r2SCAN with HSE06's shift predicts that amorphous Si0.589C0.333N0.078:H (10 at.% H, mass density 2.502 g cm⁻³) (remark: a learned potential made the glass; this method failed a lab check: refractive index) has a real part of the refractive index at 633 nm of 3.023.

r2SCAN with HSE06's shift predicts that amorphous Ga45In30Zn25 oxide (remark: a learned potential made the glass) has a real part of the refractive index at 633 nm of 2.002.

r2SCAN with HSE06's shift predicts that amorphous Si0.659N0.341:H (12 at.% H, mass density 2.165 g cm⁻³) (remark: a learned potential made the glass; this method failed a lab check: refractive index) has a real part of the refractive index at 633 nm of 3.052.

r2SCAN with HSE06's shift predicts that amorphous zinc gallium hafnium oxide (Ga/(Zn+Ga+Hf) = 0.17, Hf/(Zn+Ga+Hf) = 0.16) (remark: a learned potential made the glass) has a real part of the refractive index at 633 nm of 1.988.

r2SCAN with HSE06's shift predicts that amorphous Si73C27 at 2.199 g/cm³ (remark: a learned potential made the glass; this method failed a lab check: refractive index) has a real part of the refractive index at 633 nm of 3.599.

r2SCAN with HSE06's shift predicts that amorphous ITO (In:Sn = 72:28) (remark: a learned potential made the glass) has a real part of the refractive index at 633 nm of 2.134.

r2SCAN with HSE06's shift predicts that amorphous zinc tin gallium oxide (Sn/(Zn+Sn+Ga) = 0.3, Ga/(Zn+Sn+Ga) = 0.15) (remark: a learned potential made the glass) has a real part of the refractive index at 633 nm of 2.043.

r2SCAN with HSE06's shift gives amorphous indium hafnium zinc tin oxide (Hf/(In+Hf+Zn+Sn) = 0.24, Zn/(In+Hf+Zn+Sn) = 0.14, Sn/(In+Hf+Zn+Sn) = 0.12) (remark: a learned potential made the glass) a real part of the refractive index at 633 nm of 2.075.